lanthanum nickel borocarbide (LaNi$_{2}$B$_{2}$C) (space group I4/mmm) by PBE → unit-cell volume (12 atoms) 141.2 Å³
Bi$_{2}$AlIn (space group R3m) by HSE06 → unit-cell volume (hexagonal axes, 24 atoms) 843.7 Å³